Simulation summary

DFT (r2SCAN) gives RbCd(NO₂)₃ in R3 an energy above the ground-state hull of 98 meV per atom, a cohesive energy of the solid of 3.73 eV/atom and a mass density of 3.62 g cm⁻³.

As measured, FeS2 (Pnnm) has a cohesive energy of 3.92 eV per atom (marcasite) and a density of 4.87 g/cm³ (marcasite, 298 K). DFT (r2SCAN) predicts that marcasite iron(II) disulfide has an energy above the ground-state hull of 0.0 meV per atom, a cohesive energy of the solid of 4.04 eV/atom and a mass density of 4.93 g cm⁻³.

r2SCAN+rVV10 predicts that Rb₃NaSe₂ in Ibam has an energy above the ground-state hull of 41 meV per atom, a cohesive energy of the solid of 2.75 eV/atom and a mass density of 3.39 g cm⁻³.

DFT (r2SCAN) predicts that CaZnTi₂O₆ in C2/c has an energy above the ground-state hull of 58 meV per atom, a cohesive energy of the solid of 5.99 eV/atom and a mass density of 3.61 g cm⁻³.

DFT (r2SCAN) gives SrDy₂O₄ in Pnma (remark: 4f levels left out) an energy above the ground-state hull of 0.0 meV per atom and a mass density of 7.76 g cm⁻³.

r2SCAN+rVV10 predicts that NaZn₂GaSe₄ in I4̄2m has an energy above the ground-state hull of 54 meV per atom, a cohesive energy of the solid of 3.16 eV/atom and a mass density of 4.61 g cm⁻³.

DFT (r2SCAN) gives RbLiF3 in P21/c an energy above the ground-state hull of 68 meV per atom, a cohesive energy of the solid of 3.42 eV/atom and a mass density of 3.30 g cm⁻³.

DFT (r2SCAN) gives Ca₂HfS₄ in Cmmm an energy above the ground-state hull of 4 meV per atom, a cohesive energy of the solid of 5.37 eV/atom, a mass density of 3.69 g cm⁻³ and a formation enthalpy with spin-orbit coupling of -2.180 eV/atom.

DFT (r2SCAN) predicts that Cs₄TlF₅ in I4 has an energy above the ground-state hull of 12 meV per atom, a cohesive energy of the solid of 3.57 eV/atom, a mass density of 5.30 g cm⁻³ and a formation enthalpy with spin-orbit coupling of -2.638 eV/atom.

r2SCAN+U gives CrVO₃ in P1 an energy above the ground-state hull of 7 meV per atom and a mass density of 5.05 g cm⁻³.

r2SCAN+rVV10 predicts that ReH₂Cl₆ in C2/c has an energy above the ground-state hull of 19 meV per atom, a cohesive energy of the solid of 3.04 eV/atom, a mass density of 3.37 g cm⁻³ and a formation enthalpy with spin-orbit coupling of -0.753 eV/atom.

r2SCAN+rVV10 predicts that C₁₃H₂₁ClO₄ in P1̄ has an energy above the ground-state hull of 139 meV per atom, a cohesive energy of the solid of 4.49 eV/atom and a mass density of 1.39 g cm⁻³.